PBEsol run on HfPd2Cu (Pmmn), (100) face, thickness t = 6.8 Å finished: density of states within about 0.2 eV of the Fermi level = 0.323 states/eV per atom
HSE06 run on ScInSe2 (R-3m), (11-20) face, thickness t = 5.8 Å finished: surface electron affinity = 3.46 eV
r²SCAN run on VReP2 (P-3m1) finished: density of states within about 0.2 eV of the Fermi level = 0.506 states/eV per atom, mean Fermi velocity = 4.270 10⁵ m/s, Drude plasma energy (mean over directions) = 4.673 eV, Drude plasma energy (in the basal plane) = 4.568 eV, Drude plasma energy (along c) = 4.876 eV, resistivity times mean free path, ρλ (mean over directions) = 11.38 10⁻¹⁶ Ω m²
r²SCAN+rVV10 run on zirconium pentatelluride (ZrTe5) (Cm) finished: nearest neighbours (Te–Te) = 2.91 Å, nearest neighbours (Zr–Te) = 2.94 Å